DFT results

| Compound | Symmetry | Functional | Remark | Result |
|---|---|---|---|---|
| Tm3S2 | P-3m1 | r²SCAN | - | mass per unit volume 8.42 g/cm3; energy above the convex hull of competing phases 41 meV/atom; total DOS at the Fermi energy 0.51 per eV per atom |
| KNa2SbI6 | R3 | r2SCAN+rVV10 | - | energy above the ground-state hull 42 meV/atom; crystal binding energy relative to isolated atoms 2.51 eV per atom; mass per unit volume 3.99 g/cm3; formation energy E_f calculated with spin–orbit coupling (SOC) -1.023 eV per atom |
| orthorhombic GeS(100)/trigonal SnS2(0001) | - | r2SCAN+rVV10 with HSE06 band edges | - | valence band offset Ev(GeS) − Ev(SnS2) 1.93 eV; conduction band offset Ec(GeS) − Ec(SnS2) 1.33 eV |
| Fe2Pd5Al | Pbam | r²SCAN | - | magnetization M 0.00 μ_B/atom |
| Sc2Au | P-62m | r²SCAN | - | optical absorption per unit volume of a small spherical particle in water between 400 and 700 nm 18 μm²/μm³; optical absorption per unit volume of a small spherical particle in water between 700 and 1350 nm 5.6 μm²/μm³ |
| Na2CaWF8 | Pmmm | r2SCAN+U | - | magnitude of the W spin magnetic moment with spin-orbit coupling 1.02 Bohr magnetons; net spin moment with SOC 1.97 μB per formula unit |
| CoNiCu2 | R3m | r²SCAN | - | optical absorption per unit volume of a small spherical particle in water between 400 and 700 nm 17 μm²/μm³; optical absorption per unit volume of a small spherical particle in water between 700 and 1350 nm 3.7 μm²/μm³ |
| amorphous (SnO2)0.395(Ga2O3)0.163(ZnO)0.302(SiO2)0.14 | - | r2SCAN+rVV10 | a learned potential made the glass; this method failed its lab check; its conductivities tend to be low | AF thermal conductivity at 100 K 0.433 W/m-K; AF thermal conductivity at 150 K 0.566 W/m-K; AF thermal conductivity at 200 K 0.654 W/m-K; AF thermal conductivity at 250 K 0.714 W/m-K; AF thermal conductivity at 400 K 0.807 W/m-K; AF thermal conductivity at 500 K 0.836 W/m-K |